Computed values

With DFT (r2SCAN), we obtain for NaTm(SeO4)2 (P-1) a formation energy per atom of -1.68 eV per atom. With DFT (r2SCAN), we obtain for Ba2Rh2Si (C2/c, monoclinic) a formation energy per atom of -0.54 eV per atom. With DFT (r2SCAN), we obtain for Ca3La3Au4 (Amm2) a reflectance (λ = 450 nm) of 55 %, a reflectance (λ = 550 nm) of 65 %, a reflectance (λ = 633 nm) of 65 % and a reflectance (λ = 650 nm) of 65 %. Calculations on HfNbS4 (P2/m, monoclinic) with DFT-LDA yield a DOS within ~0.2 eV of E_F of 0.413 states/eV per atom.